Simulation summary

With HSE06, we obtain for a P_S center in monoclinic AsS2 (P21) (position 2a, x/a = 0.4, y/b = 0.82, z/c = 0.25) (remark: further charges may be stable) a trap level Et − Ev (+/-) of 0.78 eV and a trap depth Ec − Et (+/-) of 1.28 eV.
Calculations on an O_i center in orthorhombic YB3O6 (Ibam) with HSE06 (remark: further charges may be stable) yield a trap level Et − Ev (0/-) of 1.68 eV, a trap depth Ec − Et (0/-) of 5.25 eV, a trap level Et − Ev (-/2-) of 2.08 eV and a trap depth Ec − Et (-/2-) of 4.85 eV.
Calculations on a V_Si center in monoclinic ordered TiPtSn0.5Si0.5 (Pm) (position 1a, x/a = 0.25, y/b = 0, z/c = 0.24) with DD-RSH-CAM yield a trap level Et − Ev (-/2-) of 0.79 eV, a trap depth Ec − Et (-/2-) of 0.43 eV, a trap level Et − Ev (2-/3-) of 0.96 eV, a trap depth Ec − Et (2-/3-) of 0.26 eV and a trap level Et − Ev (3-/4-) of 1.22 eV.
Calculations on Zn vacancy in Cd3ZnTe4 (I-42m) with r2SCAN+rVV10 with HSE06 band edges yield a trap level Et − Ev (0/-) of 0.33 eV, a trap depth Ec − Et (0/-) of 1.38 eV, a trap level Et − Ev (-/2-) of 0.46 eV and a trap depth Ec − Et (-/2-) of 1.26 eV.
Calculations on a Li_Be center in B3 BeS with DD-RSH-CAM (remark: further charges may be stable) yield a trap level Et − Ev (+/0) of 0.30 eV, a trap depth Ec − Et (+/0) of 4.40 eV, a trap level Et − Ev (0/-) of 0.88 eV and a trap depth Ec − Et (0/-) of 3.82 eV.
With DD-RSH-CAM, we obtain for a V_Cl center in monoclinic Hg2PBrCl (C2/m) a trap level Et − Ev (+/-) of 2.11 eV and a trap depth Ec − Et (+/-) of 0.41 eV.
Calculations on a H_i center in monoclinic SrAl4O7 (strontium aluminum oxide) (C2/c) with DD-RSH-CAM yield a trap level Et − Ev (+/-) of 5.81 eV and a trap depth Ec − Et (+/-) of 2.24 eV.
Calculations on a Sb_Ge center in stannite Cu2ZnGeS4 with r2SCAN with HSE06 band edges yield a trap level Et − Ev (+/0) of 0.74 eV, a trap depth Ec − Et (+/0) of 0.90 eV, a trap level Et − Ev (0/-) of 1.28 eV and a trap depth Ec − Et (0/-) of 0.36 eV.
Calculations on a Tm_Cd center in orthorhombic ordered CdTe0.75S0.25 (Pmm2) (Wyck. 1b, frac. coords. 0 0.5 0.06) with r2SCAN+rVV10 with HSE06 band edges (remark: 4f levels left out) yield a trap level Et − Ev (+/0) of 1.33 eV and a trap depth Ec − Et (+/0) of 0.02 eV.
With r2SCAN+rVV10 with HSE06 band edges, we obtain for a V_Mg center in orthorhombic ordered Mg0.5Cd0.5Te (Pmc21) (remark: further charges may be stable) a trap level Et − Ev (2+/0) of 0.36 eV, a trap depth Ec − Et (2+/0) of 2.06 eV, a trap level Et − Ev (-/2-) of 1.14 eV and a trap depth Ec − Et (-/2-) of 1.28 eV.
With HSE06, we obtain for a Mg_Lu center in scheelite LuNbO4 (I41/a) a trap level Et − Ev (+/-) of 1.18 eV and a trap depth Ec − Et (+/-) of 4.17 eV.
Calculations on a Sn_Sb center in monoclinic SbAsO4 (P21/m) with r2SCAN+rVV10 with HSE06 band edges yield a trap level Et − Ev (+/0) of 1.39 eV, a trap depth Ec − Et (+/0) of 3.32 eV, a trap level Et − Ev (0/-) of 1.89 eV and a trap depth Ec − Et (0/-) of 2.82 eV.